VMgLiO4 (space group I-4) / PBE0 / unit-cell volume: 183.8 Å³ / number of formula units Z: 2 / volume per atom: 13.13 Å³
RuNiP (space group P-62m) / r2SCAN / unit-cell volume: 104.8 Å³ / number of formula units Z: 3 / volume per atom: 11.64 Å³
Sb5Se2 (space group I4/mmm) / optPBE-vdW / unit-cell volume (Z = 2): 424.6 Å³
UCuSi (space group P63/mmc) / r2SCAN / unit-cell volume: 114.4 Å³ / number of atoms in the cell: 6
SrPbTiSnO6 (space group F-43m) / PBE / unit-cell volume (40 atoms): 526.5 Å³ / volume per atom: 13.16 Å³
MoTa3Hf4Ge4 (space group Pm) / BEEF-vdW / unit-cell volume (12 atoms): 216.8 Å³ / volume per atom: 18.07 Å³
Ir3Si2 (space group Pnma) / r2SCAN / unit-cell volume: 294.0 Å³ / number of atoms in the cell: 20
HfHgCu2S3Se (space group Cm) / PET-OMAD-S (machine-learned potential) / unit-cell volume (16 atoms): 339.9 Å³
Mg8LaSr3 (space group R3m) / r2SCAN / unit-cell volume (hexagonal axes): 1101 Å³ / number of atoms in the cell: 36
AlGa2PSb2 (space group Imm2) / PET-OMAD-S (machine-learned potential) / unit-cell volume: 307.0 Å³ / number of formula units Z: 2
CaYAu2Ga4 (space group Amm2) / r²SCAN+SOC / unit-cell volume: 305.7 Å³ / number of atoms in the cell: 16
Sc2AlN3 (space group C2/c) / PBE / unit-cell volume: 254.8 Å³ / number of formula units Z: 4